First-principles data

With r2SCAN+U, we obtain for W4VO12 [Fmmm, no. 69] an elastic constant C44 of 162 GPa, an elastic constant C55 of 83.9 GPa and an elastic constant C66 of 80.3 GPa. With r²SCAN, we obtain for Pd2CaP2 [I4/mmm, no. 139] a F_vib including zero-point energy at 50 K of 33 meV/atom, a F_vib including zero-point energy at 100 K of 29 meV/atom, a F_vib including zero-point energy at 200 K of 10 meV/atom, a F_vib including zero-point energy at 298 K of -19 meV/atom, a F_vib including zero-point energy at 600 K of -152 meV/atom and a F_vib including zero-point energy at 1000 K of -387 meV/atom. Calculations on GaRbGe [P4/nmm, no. 129] with r2SCAN+rVV10 yield a cell volume per atom of 26.9 Å³/atom. Calculations on Nb2TiO7 [Cm, no. 8] with r²SCAN yield a mean Ti Bader volume of 7.1 Å^3, a mean Nb Bader volume of 9.4 Å^3 and a mean O Bader volume of 14.9 Å^3. With r2SCANh, we obtain for MgBeSi2C3 [P63/mmc] a computed bandgap of 2.45 eV. With r2SCAN+SOC, we obtain for Zn(NO3)2·2H2O [P2_1/c, no. 14] a valence-band spin splitting Δv of 0.00 meV, a linear spin-splitting coefficient for holes of 0.00 eV Å, a spin splitting ΔCB of 0.00 meV and a conduction-band spin-splitting constant α of 0.00 eV Å. Calculations on RbAg7Al7MoF32 [P1] with r²SCAN (remark: the magnetic order is undecided) yield a magnetic moment of 0.06 μ_B/atom. With r2SCAN+rVV10, we obtain for a film of Rh2P(110) (Fm-3m) on InS(100) (Pnnm) (remark: this method failed a lab check: work of separation) a work per unit area to separate the interface into two free surfaces of 1.48 J/m². With r²SCAN, we obtain for Au3Er3Sb4 [I-43d, no. 220] (at 600 K) a cubic anharmonic force as a percentage of the harmonic force at classical thermal displacements of 28, a 100 × τ_4ph⁻¹/τ_total⁻¹ for heat-carrying modes of 11 and an off-diagonal contribution to lattice thermal conductivity in percent of 20. With r2SCAN+rVV10, we obtain for CuAg2SbTe4 [I-42m, no. 121] a CIELAB lightness of 64, an a* (CIELAB colour) of -5, a b* value of 0.00 and a chroma C* of 6. Calculations on GeSiON2 [P2_1, no. 4] (at 300 K) with r²SCAN yield a cubic anharmonic force as a percentage of the harmonic force at classical thermal displacements of 12, a 100 × τ_4ph⁻¹/τ_total⁻¹ for heat-carrying modes of 5 and an off-diagonal contribution to lattice thermal conductivity in percent of 0.00. Calculations on AuP2O6 [C2/c, no. 15] with r2SCAN shifted to the HSE06 gap yield a refractive index extrapolated to infinite wavelength of 1.70, a high-frequency relative permittivity of 2.90, a n at 589 nm of 1.74, a Δn (long-wavelength limit) of 0.158, a 589 nm birefringence of 0.203 and a direct absorption onset at α = 1 μm⁻¹ of 2.73 eV.